First-principles data

The point defect Al_i in amorphous Y0.4O0.6 (site-averaged, EF at VBM, μ_Al from fcc Al) was studied in r2SCAN (remark: the same calculation in HSE06 failed its lab check; a learned potential made the glass), where its defect formation enthalpy in charge state +3 equals -8.33 eV, its defect formation enthalpy in charge state +2 equals -4.70 eV and its defect formation enthalpy in charge state +1 equals -1.77 eV.
Within r²SCAN+rVV10, amorphous Si66B34 oxynitride with 5% N (remark: a learned potential made the glass) is found to have a dens. of 2.139 g/cm³, a Young's modulus of elasticity of 51.851 GPa, a mean cation coordination number of 3.638, a mean bond distance of 1.559 Å and a formation energy relative to the pure elements of -2.703 eV/atom.
the hafnium titanium nitride Hf4TiN4 in #87 was studied in r2SCAN, where its volume equals 12 Å3/atom.
Within PBEsol, NaNCO in #160 (biaxial ε∥ = +2.4%, (0001) plane) is found to have a static dielectric constant of 5.
the calcium iron fluoride CaFeF4 in #140 was studied in r²SCAN+U shifted to the HSE06 gap, where its zero-frequency electronic refractive index equals 1.52, its high-frequency dielectric constant equals 2.30, its refractive index at 589 nm equals 1.53, its optical anisotropy Δn in the long-wavelength limit equals 0.005, its birefringence at 589 nm equals 0.005 and its V-number equals 74.
Within r²SCAN with HSE06 band edges, the point defect V_O in bismuth niobium oxide Bi3NbO7 in #2 (Wyck. 2i, x/a = 0.28, y/b = 0.04, z/c = 0.43) (remark: further charges may be stable; By its imaginary polar vibration the perfect crystal would distort at 0 K, and these numbers are for the undistorted form) is found to have a trap level Et − Ev (2+/0) of 2.70 eV and a trap depth Ec − Et (2+/0) of 0.81 eV.
Within B3LYP, ordered Mg0.6Zn0.4Se0.2Te0.1S0.7 in #6 is found to have a theoretical band gap of 2.3 eV.
Within HSE06, HfRhPdSn intermetallic in #216 is found to have a theoretical band gap of 0.0 eV.
HgCdTeSe in R3m was studied in the study of doping limits (r²SCAN+rVV10, against HSE06's band edges), where its n-type Fermi-level limit below EC equals -0.43 eV, its p-type doping limit above the VBM equals -0.45 eV and its min(n-type doping limit below CBM, p-type doping limit above VBM) equals -0.45 eV.
C16H14S4 in P21/c was studied in r²SCAN+rVV10, where its electron mass parallel to the b-axis equals 1.9 mₑ, its me* (15° from [001]) equals 2.2 mₑ and its mn* at 15° to the bc-plane normal equals 2.8 mₑ.
Within HSE06, a Si_Al-Ga_Al pair in corundum (aluminium oxide) (remark: some electrons of Ga_Al–Si_Al(-3) may be the host's own) is found to have a net magnetic moment of the defect with charge -3 of 0 μ_B.
Within r2SCAN, the scandium hafnium arsenide Sc3Hf5As8 in #166 is found to have a real part of the dielectric constant at a wavelength of 633 nm of 5.0 and an optical dielectric constant (imaginary part, 633 nm) of 8.6.
Within r²SCAN+rVV10, the manganese titanium telluride MnTi5Te10 in #2 is found to have a N(EF) of 0.51 per eV per atom.
Within r2SCAN, the hafnium niobium germanide Hf2Nb3Ge4 in #14 is found to have an average QTAIM atomic volume of Hf of 15.2 Å³, an average QTAIM atomic volume of Nb of 15.4 Å³ and an average QTAIM atomic volume of Ge of 19.9 Å³.
NaAgC2N2 in #15 was studied in r2SCAN (remark: without LO-TO splitting), where its highest phonon wavenumber at q = 0 (without LO–TO splitting) equals 2221 cm⁻¹.
Within r²SCAN+rVV10, CuAu3(111) [Pm-3m] deposited on TaSb2(10-1) [C2/m] is found to have a work of separation (WoS) of 1.33 J m-2, a minimum distance across the interface d_min of 2.57 Å and a ΔΦ (CuAu3 relative to TaSb2) of 0.419 eV.
Within PET-OMAD-S (machine-learned potential), LaY in P4/mmm is found to have an elastic-constant Debye temperature TD of 142.8 K.
Within HSE06, Cu2Al3 in P-3m1 (+0.8% uniaxial strain along [1-100]) is found to have a theoretical band gap of 0.0 eV.
Within r2SCAN, Li6BeO4 in P63mc is found to have an effective mass of electrons of 1.00 mₑ.
Within HSEsol, CaCdInOHS3 in #166 is found to have a theoretical min. direct gap of 2.38 eV, a theoretical Eg^SOC of 2.18 eV, a crystallographic density Dx of 4.35 g/cm³ and an energy relative to competing phases of 77 meV/atom.
Within PBEsol, RuPtCu2Al2 intermetallic in #42 is found to have an average DOS within approximately ±0.2 eV of the Fermi level of 0.527 states/eV per atom.
Within r²SCAN+U+rVV10 shifted to the HSE06 gap, SrMnInBr5 in C2/c is found to have a zero-frequency electronic refractive index of 1.86, a high-frequency dielectric constant of 3.45, a refractive index at 589 nm of 1.91, an optical anisotropy Δn in the long-wavelength limit of 0.059, a birefringence at 589 nm of 0.066 and a V-number of 21.
the zirconium tin antimonide Zr10Sn3Sb3 in #189 was studied in r2SCAN, where its volume equals 23 Å3/atom.
MoAl2 intermetallic in #65 was studied in PBEsol, where its volume equals 15 Å3/atom.